r2SCAN+rVV10 predicts that RbCaRhCl6 (space group #149) has a me* (∥ ab) of 10 mₑ and an electron effective mass along the c axis of 5.9 mₑ.

r2SCAN+U+rVV10 gives Mn5TiO12 (space group #12) an electron effective mass along a direction 9° from [100] of 1.2 mₑ, a me*[010] of 1.2 mₑ and an electron mass 9° off the ab-plane normal of 3.2 mₑ.

r2SCAN+rVV10 gives NH4B5O6(OH)4·2H2O (space group Aea2) a me*[010] of 0.57 mₑ, an electron effective mass along the c axis of 0.57 mₑ and an electron m* (∥ a) of 0.65 mₑ.

r2SCAN+rVV10 predicts that Ca4Te3Se (space group Cmmm) has an electron effective mass along the c axis of 0.37 mₑ, an electron m* (∥ a) of 0.37 mₑ and a me*[010] of 0.42 mₑ.

r2SCAN meta-GGA predicts that Bi2CuTaO6 (space group #14) has an electron m* at 12° relative to the c axis of 0.43 mₑ, a me*[010] of 0.49 mₑ and a conduction-band effective mass 12° off the bc-plane normal of 1.3 mₑ.

r2SCAN meta-GGA predicts that Y2TiMoO8 (space group #82) has a me* (∥ ab) of 2.5 mₑ.

r2SCAN meta-GGA predicts that CaScPu2O8 (space group Pmmn) has an electron m* (∥ a) of 14 mₑ, an electron effective mass along the c axis of 15 mₑ and a me*[010] of 34 mₑ.

r2SCAN+rVV10 predicts that C10H15ClN4OSZn (space group #2) has an effective mass mn* for electrons 24° away from [1−10] of 15 mₑ.

r2SCAN meta-GGA gives Sr2O(SO4) (space group C2/m) a me*[010] of 0.49 mₑ, an effective mass mn* for electrons 13° away from [101] of 0.56 mₑ and an electron m* at 22° relative to the c axis of 0.60 mₑ.

r2SCAN meta-GGA gives apatite-type Pb5(PO4)3Br a me* (∥ ab) of 0.67 mₑ and an electron effective mass along the c axis of 0.56 mₑ.

r2SCAN+rVV10 predicts that C17H13AgClN3O4S (space group #2) has an electron mass 19° off the ab-plane normal of 0.64 mₑ and an electron effective mass along a direction 17° from [100] of 1.9 mₑ.

r2SCAN+rVV10 predicts that PtSeS (space group #166) has a me* (∥ ab) of 0.33 mₑ and an electron effective mass along the c axis of 0.34 mₑ.

r2SCAN+rVV10 gives Al2(SO4)(OH)3Cl·6H2O (space group #15) a me*[010] of 0.50 mₑ, an electron m* at 7° relative to the c axis of 0.51 mₑ and a conduction-band effective mass 7° off the bc-plane normal of 0.52 mₑ.

r2SCAN+rVV10 predicts that C12H12N6O2 (space group #14) has an electron effective mass along a direction 8° from [100] of 1.5 mₑ, an electron mass 8° off the ab-plane normal of 4.5 mₑ and a me*[010] of 12 mₑ.

r2SCAN meta-GGA predicts that Nd4B4O11F2 (space group #15) has a conduction-band effective mass 22° off the bc-plane normal of 1.8 mₑ, a me*[010] of 4.6 mₑ and an electron m* at 22° relative to the c axis of 4.8 mₑ.

r2SCAN+rVV10 gives LaPI (space group C2/m) a me*[010] of 0.91 mₑ, an effective mass mn* for electrons 16° away from [10−1] of 1.3 mₑ and an effective mass mn* for electrons 6° away from [101] of 3.6 mₑ.